We ran r²SCAN on NaMn2S4 [P2/m] and found that its unit cell volume (7 atoms) is 139.9 Å³ and its volume per atom is 19.99 Å³.
When Mn4Co2SiGe [P-4m2] is calculated with GGA-PBEsol, the cell volume (8 atoms) is 87.75 Å³ and the volume per atom is 10.97 Å³.
We ran HSE on SrMgAu2Si2 [P-3m1] and found that its unit cell volume is 121.8 Å³ and its number of atoms in the cell is 6.
We ran GGA-PBE on V4CP2 [P-62m] and found that its unit cell volume (Z = 3) is 248.8 Å³ and its volume per atom is 11.85 Å³.
We ran r²SCAN on scandium sesquisulfide [C2/c] and found that its volume of the unit cell (Z = 4) is 425.2 Å³.
When ZrScAg8 [P4/m] is calculated with HSE, the cell volume V is 180.8 Å³ and the number of atoms in the cell is 10.
We ran r²SCAN on RbC9 [P6/mmm] and found that its volume of the unit cell (Z = 4) is 551.2 Å³.
When Rb2HgMnBr6 [C2/m] is calculated with r2SCAN+U+rVV10, the volume of the conventional unit cell is 624.6 Å³, the number of atoms in the cell is 20 and the volume per atom is 31.23 Å³.
We ran HSE06+D3(BJ) on InAl3S4 [P63mc] and found that its volume of the unit cell is 349.8 Å³ and its number of formula units Z is 2.
When Sb8Te9 [R-3m] is calculated with r2SCAN+rVV10, the unit cell volume (hexagonal axes) is 1660 Å³ and the number of formula units Z is 3.
We ran PET-OMat-S (machine-learned potential) on SbBP2 [P-4m2] and found that its cell volume V is 73.10 Å³ and its number of atoms in the cell is 4.
When GeZrO4 [P-4m2] is calculated with MACE-MPA-0 (machine-learned potential), the unit cell volume is 66.26 Å³, the number of atoms in the cell is 6 and the volume per atom is 11.04 Å³.
We ran MACE-MPA-0+D3(BJ) (machine-learned potential) on caesium calcium chloride [P4/mbm] (remark: doubtful) and found that its unit cell volume is 315.3 Å³ and its number of formula units Z is 2.
When Mg3Fe3O8 [R-3m] is calculated with r2SCAN+U, the unit cell volume (hexagonal axes) is 437.6 Å³ and the number of atoms in the cell is 42.
When Hf3Fe [Pm-3n] is calculated with r²SCAN (remark: not the ground state), the cell volume (Z = 2) is 156.3 Å³.
We ran GGA-PBEsol on Pb5STe2Se2 [Imm2] and found that its unit cell volume is 597.6 Å³ and its number of formula units Z is 2.